DFT results

NPtV$_3$ (space group Pm-3m) by revTPSS => density of states N(E) averaged over approximately E$_F$ ± 0.2 eV 0.903 states/eV per atom
ThCr2Si2-type As$_2$LaNi$_2$, -1.5% biaxial strain in the (001) plane by r²SCAN-L => density of states N(E) averaged over approximately E$_F$ ± 0.2 eV 0.602 states/eV per atom
Au3Ag3Al2 (space group P-62m), (10-10) surface, 18.8 Å film by LDA => density of states N(E) averaged over approximately E$_F$ ± 0.2 eV 0.272 states/eV per atom
B19 MoRh (space group Pmma), +2.4% uniaxial strain along [100], other dimensions held by LAK => density of states N(E) averaged over approximately E$_F$ ± 0.2 eV 0.786 states/eV per atom, average Fermi velocity 5.275 10⁵ m/s
AlGeSi6 (space group R3), on the lattice of SnGeSi6 by vdW-DF => density of states N(E) averaged over approximately E$_F$ ± 0.2 eV 0.260 states/eV per atom
HfAs2 (space group P4/nmm) by LDA => density of states N(E) averaged over approximately E$_F$ ± 0.2 eV 0.306 states/eV per atom
BaScSi (space group P4/nmm), (100) surface, 7.2 Å film by MGGAC => density of states N(E) averaged over approximately E$_F$ ± 0.2 eV 1.052 states/eV per atom
Cu2Al (space group Cmc21) by PBEsol => density of states N(E) averaged over approximately E$_F$ ± 0.2 eV 0.300 states/eV per atom
Sr2RuGa (space group R3m), +1.5% biaxial strain in the (0001) plane, other dimensions held by M06-SX => density of states N(E) averaged over approximately E$_F$ ± 0.2 eV 0.701 states/eV per atom
CuPt$_2$W (space group P4/mmm), +1.5% biaxial strain in the (100) plane, other dimensions held by rev-vdW-DF2 => density of states N(E) averaged over approximately E$_F$ ± 0.2 eV 0.483 states/eV per atom, average Fermi velocity 5.316 10⁵ m/s, E(ε) − E(0) 10.24 meV atom⁻¹, direction-averaged in-plane stress σ$_{ip}$ (positive for tension) 7.455 GPa
NbSe$_2$Te$_2$Zr (space group P2/m) by HSE06+D3(BJ) => density of states N(E) averaged over approximately E$_F$ ± 0.2 eV 0.384 states/eV per atom, G$_H$ 38.48 GPa, Hill Young's modulus E$_H$ 90.39 GPa, Poisson's ratio (Voigt–Reuss–Hill average) 0.174
CoP$_2$U (space group P4/nmm) by LDA => density of states N(E) averaged over approximately E$_F$ ± 0.2 eV 1.781 states/eV per atom, spin polarisation near the Fermi level 39.75 %, maximum atom-resolved spin moment 0.922 Bohr magnetons
CuHfRu$_2$ (space group P4/mmm) by r2SCAN => density of states N(E) averaged over approximately E$_F$ ± 0.2 eV 1.058 states/eV per atom, average Fermi velocity 3.561 10⁵ m/s
IrPZr$_2$(0 0 1) surface (space group P2$_1$/m), 14.1 Å film by BEEF-vdW => density of states N(E) averaged over approximately E$_F$ ± 0.2 eV 0.789 states/eV per atom
Ag$_3$In$_5$ (space group Pmmm) by PBEsol => density of states N(E) averaged over approximately E$_F$ ± 0.2 eV 0.348 states/eV per atom
Ti5In (space group P-62m), -0.5% biaxial strain in the (0001) plane by LDA => density of states N(E) averaged over approximately E$_F$ ± 0.2 eV 0.997 states/eV per atom